Calculated properties

We ran r²SCAN on tetragonal ScHf2Ga2 intermetallic (P4/mbm) and found that its magnetic moment is 0.22 μB/atom.
When SnV2O6 (C2/m) is calculated with r²SCAN, the magnetic moment is 0.22 μB/atom.
We ran r2SCAN+U on NiCoO3 (R3) and found that its magnetic moment is 0.20 μB/atom.
When monoclinic thallium vanadium bromide Tl2V3Br8 (C2/m) is calculated with r2SCAN+U+rVV10, the magnetic moment is 0.23 μB/atom.
When PtZr2O6 (P42/mnm) is calculated with HSE, the magnetic moment is 0.00 μB/atom.
When monoclinic Sc4RuBi intermetallic (C2/c) is calculated with r²SCAN, the magnetic moment is 0.15 μB/atom.
When Li4PdPuO6 (C2) is calculated with r2SCAN+U, the magnetic moment is 0.00 μB/atom.
We ran GGA-PBEsol on tetragonal Ta4MoWFe2 intermetallic (P4/mmm) (2 + 2 superlattice) (remark: doubtful: differences from other cells or methods may come from unequal k-meshes, smearings or other settings) and found that its magnetic moment is 0.16 μB/atom.